Computed values

optB86b-vdW run on Rb3I2 (space group R-3m, No. 166) finished: calculated electronic band gap of an unsupported layer = 0.00 eV
r2SCAN+D4 run on Bi7Sb (space group R3m, No. 160) finished: calculated electronic band gap of an unsupported layer = 1.01 eV
vdW-DF3-opt2 run on Mg(OH)Cl (space group P21/m, No. 11) finished: calculated electronic band gap of an unsupported layer = 4.42 eV